First-principles data

According to HSE06 + spin-orbit coupling, electrons in the conduction band of antiperovskite Y3AlC has a Seebeck coefficient at 900 K (doping 1e+18 per cm³) of -23 μV/K, a Seebeck coefficient at 900 K (doping 1e+19 per cm³) of -24 μV/K, a Seebeck coefficient at 900 K (doping 1e+20 per cm³) of -39 μV/K and a Seebeck coefficient at 900 K (doping 1e+21 per cm³) of -72 μV/K.
According to r2SCAN+U, the (11-20) facet of LN-type zinc metatitanate has an adsorption energy of NH3 on a metal or metalloid ion of -1.41 eV.
According to r2SCAN + spin-orbit coupling, electrons in the conduction band of AgCdInS3 [No. 8] (remark: The undoped crystal's own electrons and holes change the coefficient by 10 μV/K or more up to 10¹⁸ per cm³ at 900 K, and the second set's often at heavier doping and lower temperature too. Those values hang on the gap, and on giving electrons and holes the same relaxation time. r2SCAN usually makes a gap too narrow. HSE06 gives these bands a gap of 1.25 eV) has a Seebeck coefficient at 600 K (doping 1e+18 per cm³) of -334 μV/K, a Seebeck coefficient at 600 K (doping 1e+19 per cm³) of -159 μV/K and a Seebeck coefficient at 600 K (doping 1e+20 per cm³) of -53 μV/K.
According to r2SCAN+U, LaCoB3O7 [Cmme] has an electron density of states mass of 4.1 m_e, an effective density of conduction states at 300 K of 2.1e+20 per cm³, a distance to the next conduction band of its spin of 0.15 eV, a hole mass of 4.0 m_e, a hole density of states mass of 6.7 m_e and an effective density of valence states at 300 K of 4.3e+20 per cm³.
At the r2SCAN+rVV10 level, ZrInBi [No. 139] shows a nearest neighbours (In–Bi) of 2.99 Å and a nearest neighbours (Zr–In) of 3.08 Å.
At the PET-OMAD-S (machine-learned potential) level, SrMgAl2Ge2 [P-3m1] shows a bulk modulus of 48 GPa.
At the r²SCAN level, ordered Mg0.25Zn0.75Te [No. 215] shows a shear modulus of 21 GPa and a Young's modulus of 54 GPa.
At the r2SCAN with HSE06 band edges level, N_O in polar orthorhombic zirconium oxide (at (0.13, 0.43, 0.36), Wyckoff 4a) (remark: further charges may be stable) shows a unpaired electrons (charge +3) of 0.00, a unpaired electrons (charge +2) of 1, a unpaired electrons (charge 0) of 1 and a unpaired electrons (charge -1) of 0.00.
According to r²SCAN, La3Mg3PdAu2 [No. 189] has an electrons per atom (filled shells, Au 5d) of 9.5 and a band centre from the Fermi level (filled shells, Au 5d) of -5.15 eV.
At the r2SCAN+D3(BJ)-ATM level, F_i⁰ in Li2MoOF5 [No. 8] (27-atom supercell) shows a net spin moment of the cell of 2 μB and a largest spin moment on one atom of 0.532 μB.
According to EV93, the (11-20) surface of YInSe2 [R3m] (6.1 Å film) has a surface electron affinity of 2.46 eV.
According to r2SCAN+U, Gd2W2O7 [No. 88] has a rms displacement at 298 K (Gd, c) of 0.078 Å, a rms displacement at 298 K (Gd, perpendicular to c) of 0.077 Å, a rms displacement at 298 K (W, c) of 0.052 Å, a rms displacement at 298 K (W, perpendicular to c) of 0.053 Å, a rms displacement at 298 K (O, c) of 0.077 Å and a rms displacement at 298 K (O, perpendicular to c) of 0.078 Å.
At the dielectric-dependent PBE0 level, In0.8La0.2O1.5 on a monolayer molybdenum ditelluride substrate (remark: a learned potential made the glass; this method failed its lab check) shows a computed insulator gap of 3.179 eV.
According to r2SCAN+U, the (010) facet of Rb2Ni(H2P2O7)2·2H2O [No. 2] (terminated by half a plane of O, with H and O beneath, from the bulk band edges) has a surface ionization energy of 7.77 eV.
According to r²SCAN, the 121Sb Mössbauer effect in RhPd3Sb2 [No. 72] has an isomer shift against InSb (Sb) of 1.12 mm/s, a quadrupole coupling (Sb) of 5.89 mm/s, a field gradient Vzz (Sb) of -13.4 ×10²¹ V/m² and a field gradient's asymmetry (Sb) of 0.27.
According to r²SCAN, Cu2HgO3 [C2/c] has a computed band gap of 1.02 eV.
According to r²SCAN, Ca3RhPd [No. 69] has a width of hyperbolic range of 0.00 eV and a mean interband ε2 from 800 to 2500 nm of 19.
At the PBE+U level, marcasite-type iron diselenide [No. 58] shows an elastic constant C33 of 73.6 GPa, an elastic constant C44 of 20.7 GPa and an elastic constant C66 of 43.2 GPa.
At the r²SCAN level, Ti2VIr3 [No. 47] shows a quadrupole coupling size (V) of 1.46 MHz and a highest NQR line (V) of 0.299 MHz.
According to r²SCAN, NiTi6N3 [P21/m] has a formation energy of -1.30 eV per atom.
At the r2SCAN+rVV10 level, melt-quenched amorphous Si23.7Ba14.5O61.8 (remark: a learned potential made the glass) shows a mean Born charge (Ba) of 2.63 e, a mean Born charge (O) of -1.80 e and a mean Born charge (Si) of 3.10 e.
At the rVV10 level, C10H12P2O4 [No. 2] (pressurized to 2 GPa) shows a mean electron effective mass of 1.45 electron masses.
According to r²SCAN, AIS [No. 166] has a density of 4.96 g/cm³. Measurements on AgInS2 (chalcopyrite, I-42d) find a density of 5 g/cm³ (low-temperature form).
According to HSE, the (110) facet of chalcopyrite copper gallium selenide (CuGaSe2-terminated, with CuGaSe2 beneath, from the bulk band edges) has a surface electron affinity of 4.28 eV. In experiments on CuGaSe2 (I-42d), the surface electron affinity is 4 eV.